Calculated properties

T2-Al2C2Mg, hydrogen interstitial
functional: DD-RSH-CAM
ε(+/-) − Ev: 1.89 eV
Ec − ε(+/-): 0.74 eV

AgCsF6K (C2, No. 5)
functional: r2SCAN meta-GGA
E_hull: 56 meV per atom
cohesive energy per atom: 3.04 eV per atom
density: 3.22 g cm⁻³

BiPu2Te6Tl3 (C2/m, No. 12)
functional: r²SCAN+rVV10
EFG tensor eigenvalue Vzz for Bi: -11.4 ×10²¹ V/m²
EFG asymmetry (Bi): 0.30
Bi quadrupolar coupling constant CQ (absolute value): 117 MHz
highest nuclear quadrupole resonance frequency of bismuth: 19.3 MHz

As3Ba4KO (I4/mcm, No. 140)
functional: r²SCAN+rVV10
hole effective mass in the ab plane: 0.97 m_e
c-axis hole mass mh,c: 2.0 m_e

PtRhV (Cmcm, No. 63)
functional: r2SCAN meta-GGA
σ_abs/V for a small spherical nanoparticle in water at λ = 400–700 nm: 7.5 μm²/μm³
σ_abs/V for a small spherical nanoparticle in water at λ = 700–1350 nm: 2.7 μm²/μm³

AuCa3Pt2 (Cmmm, No. 65)
functional: r2SCAN meta-GGA
CIE 1976 lightness: 87
redness (a*): -2
CIELAB b* (+ yellow, − blue): 11
chroma C*: 11

Al2GaN2P (I-4m2, No. 119)
functional: HSE06 hybrid DFT
calculated bandgap energy: 0.67 eV

RaLuF5 (C2/c)
functional: r²SCAN shifted to the HSE06 gap
n(0): 1.57
high-frequency dielectric constant: 2.45
refractive index at 589 nm: 1.57
optical anisotropy Δn in the long-wavelength limit: 0.013
double refraction for 589 nm light: 0.013
Abbe number Vd: 100

F6MgPt (R-3, No. 148), 300 K
functional: r2SCAN meta-GGA
median free path of the heat carriers: 36 nm
median speed of heat-carrying phonons: 2.8 km s⁻¹
median phonon scattering time for heat-carrying modes: 13 ps

O6SnSr2Y (P21/c, No. 14)
functional: r2SCAN meta-GGA
average Bader volume of Sr: 16.8 Å^3
average Bader volume of Y: 12.0 Å^3
average Bader volume of Sn: 9.7 Å^3
average Bader volume of O: 15.0 Å^3

Li2O3Pa (Cmmm, No. 65)
functional: r2SCAN meta-GGA
electron effective mass along [010]: 0.50 m_e
effective mass of electrons along the crystallographic c axis: 0.70 m_e
effective mass of electrons along the crystallographic a axis: 0.78 m_e

Al2BaSe2Te2 (Cccm, No. 66)
functional: HSE06 hybrid DFT
heat of formation: -1.27 eV per atom